Simulation summary

Sc2Si3 [Fdd2]
functional: r2SCAN
unit cell volume: 660.0 Å³
number of atoms in the cell: 40

W7Co [Im-3m]
functional: PBE
unit cell volume (Z = 2): 249.6 Å³
volume per atom: 15.60 Å³